Calculated properties

| compound | symmetry | method | result |
|---|---|---|---|
| Ti₆CO₂ | Pnnm, No. 58 | r2SCAN | unit cell volume (18 atoms) 222.9 Å³ |
| BaBNF₂ | P321, No. 150 | r2SCAN | conventional cell volume 237.2 Å³; number of atoms in the cell 15 |